When the AgInP2Se6 bilayer is calculated with r2SCAN+rVV10, the interlayer normal stiffness is 43.6 GPa/nm, the interlayer shear force constant per unit area is 16.9 GPa/nm and the interlayer gap between outermost atomic planes is 3.19 Å. When Au1 Ba2 in #140 is calculated with HSE06, the theoretical band gap is 0.0 eV. We ran SevenNet-0 (machine-learned potential) on Ag2 Al1 Ni1 Sc4 in #166 (remark: without LO-TO splitting) and found that its top zone-centre optical mode is 214 cm⁻¹. We ran r2SCAN on Ca1 Mg3 Ni2 in #191 and found that its enthalpy of formation is 0.0 eV/atom. We ran TASK on Hg1 Se1 Sn2 Te2 in #44 and found that its theoretical band gap is 0.0 eV. We ran r2SCAN+rVV10 on BaMoO4Cl in C2/m and found that its enthalpy of formation is -2.3 eV/atom. We ran r2SCAN0 on Ge1 Li2 Zn1 in #216 (r2SCAN-optimized structure) and found that its theoretical smallest direct gap is 2.11 eV. When Ag14InSb in Amm2 is calculated with r2SCAN, the dNN(Ag–Ag) is 2.86 Å, the shortest Ag–Sb distance is 2.93 Å and the shortest Ag–In distance is 2.94 Å. When F6 Mn2 Zn1 in #58 is calculated with r2SCAN with spin–orbit coupling, the MAE/V is 0.011 MJ/m³. When CuCoHfS4 in Imma is calculated with r2SCAN shifted to the HSE06 gap, the n(0) is 3.53, the ε_inf is 12.4, the refractive index at 589 nm is 3.77, the optical birefringence (λ → ∞) is 0.244, the birefringence at 589 nm is 0.605 and the photon energy at which the direct absorption coefficient reaches 1 μm⁻¹ is 1.19 eV. When Al on Si's site next to Al on Si's site in HfSiO4 in I41/amd is calculated with HSE06, the metastable acceptor ionization energy (0/-1) is 1.43 eV, the metastable (0/-1) defect level below the bottom of the conduction band is 5.81 eV, the metastable (-1/-2) defect level above the top of the valence band is 0.96 eV and the metastable (-1/-2) defect level below the bottom of the conduction band is 6.28 eV. When sulvanite-type copper vanadium telluride in #215 is calculated with r2SCAN+rVV10, the Pugh's ratio B/G is 1.67, the longitudinal acoustic velocity is 3.27 km/s, the vt is 1.88 km/s, the average sound velocity is 2.09 km/s, the Debye characteristic temperature is 213 K and the lower limit of lattice thermal conductivity is 0.46 W m⁻¹ K⁻¹. We ran PBEsol on Ga1 Hf1 In1 N4 Zn1 in #6 and found that its lowest zone-center optical phonon frequency (negative if imaginary) is 90.37 cm⁻¹. We ran r2SCAN on Cu1 Mn2 Pd9 in #123 and found that its 3d-projected local density of states at the Fermi level per eV per manganese atom is 0.15, its 4d-projected local density of states at the Fermi level per eV per palladium atom is 0.97 and its 3d-projected local density of states at the Fermi level per eV per copper atom is 0.15. We ran CHGNet 0.3.0 (machine-learned potential) on Nb3 Ni4 in #139 (+1.5% equibiaxial strain in (110), other strain components zero) and found that its energy relative to the unstrained structure is 8.820 meV per atom and its ⟨σ∥⟩ (tension positive) is 6.173 GPa. We ran PBEsol on As1 Pt1 Sb1(001) surface in #14 (film thickness 12.5 Å) and found that its workfunction is 4.9 eV. When a selenium vacancy (VSe) in Na1 Se2 Sm1 in #166 is calculated with r2SCAN+rVV10 with HSE06 band edges (remark: further charges may be stable), the unpaired-spin count for q = +2 is 0.00, the unpaired-spin count for q = +1 is 1 and the unpaired-spin count for q = 0 is 0.00. When CoNi5Pt6 in Immm is calculated with r2SCAN, the principal EFG component Vzz at the Co site is -4.02 ×10²¹ V/m², the absolute value of eQV_zz/h at the cobalt nucleus is 40.8 MHz and the highest nuclear quadrupole resonance frequency of cobalt is 8.73 MHz. We ran r2SCAN+U on cupromolybdite (Cu3Mo2O9) and found that its ρ_calc is 4.50 g/cc and its decomposition energy (negative if stable) is 9 meV per atom. We ran r2SCAN on HPC-bismuth oxide and found that its ρ_calc is 10.15 g/cc, its decomposition energy (negative if stable) is 52 meV per atom and its cohesion energy is 3.85 eV/atom. Measurements on Bi2O3 (monoclinic, P21/c) find a density of 9.04 g/cm³ and a cohesive energy of 3.573 eV per atom (0 K). When Ag8 La1 Sn3 in #156 is calculated with r2SCAN, the principal EFG component Vzz at the La site is -2.28 ×10²¹ V/m², the quadrupole asymmetry parameter for lanthanum is 0.00, the absolute value of eQV_zz/h at the lanthanum nucleus is 11.4 MHz and the highest nuclear quadrupole resonance frequency of lanthanum is 2.44 MHz. When Al1 La3 S6 in #36 (300 K) is calculated with r2SCAN+rVV10, the frequency below which phonons contribute 50% of κL is 38 cm⁻¹ and the frequency below which phonons contribute 90% of κL is 87 cm⁻¹. We ran HSE06 on C7H5BrO2 in #15 and found that its theoretical smallest direct gap is 4.13 eV and its theoretical band-gap energy (incl. SOC) is 4.12 eV. When Ca1 Ni2 O7 Sn2 in #139 is calculated with PBEsol (remark: not the ground state), the volume is 12 Å³ per atom.